Computed values

| crystal | symmetry | method | result |
|---|---|---|---|
| GaMo2TiC2 | P63/mmc | r²SCAN | states at the Fermi level per eV per atom of its element (Ti 3d) 0.24; states at the Fermi level per eV per atom of its element (Mo 4d) 1.01; states at the Fermi level per eV per atom of its element (Ga 4s) 0.007; states at the Fermi level per eV per atom of its element (Ga 4p) 0.12; states at the Fermi level per eV per atom of its element (C 2p) 0.072 |
| Co5AuS8 | F-43m | r²SCAN | states at the Fermi level per eV per atom of its element (Au 5d) 0.24; states at the Fermi level per eV per atom of its element (Co 3d) 0.32; states at the Fermi level per eV per atom of its element (S 3p) 0.26 |